1. Ba6SiGeO2 in No. 121: DFT-r2SCAN mean atomic volume 31 Å^3/atom
2. CaAl2Si2 in No. 164: DFT-r2SCAN modulus of rigidity 46 GPa, E-modulus 112 GPa